LiFeP3O9 in P212121; r²SCAN+U; electron DOS effective mass 15 mₑ; conduction-band effective DOS at 300 K 1.5e+21 cm⁻³; separation between the lowest conduction band and the next one of the same spin 0.00 eV; ΔE from CBM to opposite-spin CBM 0.38 eV; hole DOS mass m$_{dh}$ 13 mₑ; effective DOS N$_v$ (T = 300 K) 1.2e+21 cm⁻³
W4SiGe7 in Imm2; HSE06 hybrid DFT; average volume per atom 14.7 Å³ per atom